| Formula | Space group | Functional | Remark | Result |
|---|---|---|---|---|
| Rb$_2$LiSbBr$_6$ | Fm$\bar{3}$m, no. 225 | r²SCAN+rVV10 | - | energy above hull (E$_{hull}$) 27 meV/atom; cohesive energy E$_c$ 2.92 eV/atom; mass density 4.01 g/cm^3; ΔH$_f$ (incl. SOC) -1.417 eV/atom |
| K2GaAlTe4 | I-4 | r²SCAN+rVV10 | - | energy above hull (E$_{hull}$) 50 meV/atom; cohesive energy E$_c$ 3.18 eV/atom; mass density 4.05 g/cm^3; ΔH$_f$ (incl. SOC) -0.839 eV/atom |
| Hg3TiO2F6 | R-3m | r²SCAN+rVV10 | - | energy above hull (E$_{hull}$) 0.0 meV/atom; cohesive energy E$_c$ 3.69 eV/atom; mass density 7.76 g/cm^3; ΔH$_f$ (incl. SOC) -2.166 eV/atom |
| CsNpO$_4$ | P4/mmm, no. 123 | DFT (r2SCAN) | - | energy above hull (E$_{hull}$) 26 meV/atom; cohesive energy E$_c$ 5.35 eV/atom; mass density 6.31 g/cm^3; ΔH$_f$ (incl. SOC) -2.664 eV/atom |
| Na$_3$AmF$_6$ | P2$_1$/c, no. 14 | DFT (r2SCAN) | - | energy above hull (E$_{hull}$) 97 meV/atom; cohesive energy E$_c$ 4.38 eV/atom; mass density 4.82 g/cm^3; ΔH$_f$ (incl. SOC) -3.313 eV/atom |
| Tl$_3$MoBr$_7$ | Cm, no. 8 | r²SCAN+U+rVV10 | - | energy above hull (E$_{hull}$) 52 meV/atom; mass density 6.10 g/cm^3; ΔH$_f$ (incl. SOC) -0.777 eV/atom |
| Ag2Pb2NpO6 | C2/m | r²SCAN+U | - | energy above hull (E$_{hull}$) 79 meV/atom; mass density 7.21 g/cm^3 |
| FrAcO$_2$ | P6$_3$/mmc, no. 194 | DFT (r2SCAN) | - | energy above hull (E$_{hull}$) 0.0 meV/atom; mass density 8.50 g/cm^3; ΔH$_f$ (incl. SOC) -2.679 eV/atom |
| scheelite-type NaErW$_2$O$_8$ | I$\bar{4}$, no. 82 | DFT (r2SCAN) | 4f levels left out | energy above hull (E$_{hull}$) 0.0 meV/atom; mass density 7.67 g/cm^3; ΔH$_f$ (incl. SOC) -2.736 eV/atom |
| cobalt(II) fluorosulfate | P$\bar{3}$, no. 147 | r²SCAN+U+rVV10 | - | energy above hull (E$_{hull}$) 0.0 meV/atom; mass density 3.01 g/cm^3 |
| NpTa$_2$N$_5$ | Cmcm, no. 63 | DFT (r2SCAN) | - | energy above hull (E$_{hull}$) 80 meV/atom; cohesive energy E$_c$ 6.80 eV/atom; mass density 10.04 g/cm^3; ΔH$_f$ (incl. SOC) -1.287 eV/atom |
| Ge(PO$_4$)(OH) | P2$_1$/c, no. 14 | DFT (r2SCAN) | - | energy above hull (E$_{hull}$) 0.0 meV/atom; cohesive energy E$_c$ 4.90 eV/atom; mass density 4.00 g/cm^3 |
| Ca$_4$Ti$_3$SnSi$_4$O$_{20}$ | P$\bar{1}$, no. 2 | DFT (r2SCAN) | - | energy above hull (E$_{hull}$) 1 meV/atom; cohesive energy E$_c$ 6.34 eV/atom; mass density 3.79 g/cm^3; ΔH$_f$ (incl. SOC) -3.178 eV/atom |
| C$_8$H$_4$F$_3$N | P2$_1$/c, no. 14 | r²SCAN+rVV10 | - | energy above hull (E$_{hull}$) 314 meV/atom; cohesive energy E$_c$ 5.29 eV/atom; mass density 1.67 g/cm^3 |
| Rb$_2$CeNd$_2$Se$_6$ | C2/m, no. 12 | r²SCAN+rVV10 | 4f levels left out | energy above hull (E$_{hull}$) 43 meV/atom; mass density 4.70 g/cm^3 |
| Zn$_3$Mn$_3$(AsO$_4$)$_4$ | P2$_1$/c, no. 14 | r²SCAN+U | - | energy above hull (E$_{hull}$) 37 meV/atom; mass density 4.56 g/cm^3 |
| C$_{10}$H$_{12}$Cl$_4$CoN$_2$ | P$\bar{1}$, no. 2 | r²SCAN+rVV10 | - | energy above hull (E$_{hull}$) 171 meV/atom; cohesive energy E$_c$ 4.59 eV/atom; mass density 1.70 g/cm^3 |
| K$_4$MgF$_6$ | R$\bar{3}$c, no. 167 | DFT (r2SCAN) | - | energy above hull (E$_{hull}$) 27 meV/atom; cohesive energy E$_c$ 4.14 eV/atom; mass density 2.72 g/cm^3 |
| Rb$_2$In$_2$SnO$_6$ | C2/m, no. 12 | DFT (r2SCAN) | - | energy above hull (E$_{hull}$) 0.0 meV/atom; cohesive energy E$_c$ 4.24 eV/atom; mass density 5.65 g/cm^3; ΔH$_f$ (incl. SOC) -1.821 eV/atom |
| C$_4$H$_8$CuN$_2$O$_4$ | P2$_1$/c, no. 14 | r²SCAN+rVV10 | - | energy above hull (E$_{hull}$) 133 meV/atom; cohesive energy E$_c$ 4.52 eV/atom; mass density 2.32 g/cm^3 |
| RbK₂InCl₆ | R3 | r²SCAN+rVV10 | - | energy above hull (E$_{hull}$) 53 meV/atom; cohesive energy E$_c$ 3.29 eV/atom; mass density 2.57 g/cm^3 |
| C$_7$H$_4$OBr$_2$ | P2$_1$/m, no. 11 | r²SCAN+rVV10 | - | energy above hull (E$_{hull}$) 331 meV/atom; cohesive energy E$_c$ 4.94 eV/atom; mass density 2.51 g/cm^3 |
| Na2TlIn3I6 | C2/m | r²SCAN+rVV10 | - | energy above hull (E$_{hull}$) 47 meV/atom; cohesive energy E$_c$ 2.60 eV/atom; mass density 4.87 g/cm^3; ΔH$_f$ (incl. SOC) -0.799 eV/atom |
| Cs$_2$Rb$_2$BeSb$_2$ | R$\bar{3}$m, no. 166 | r²SCAN+rVV10 | - | energy above hull (E$_{hull}$) 6 meV/atom; cohesive energy E$_c$ 2.31 eV/atom; mass density 3.53 g/cm^3; ΔH$_f$ (incl. SOC) -0.498 eV/atom |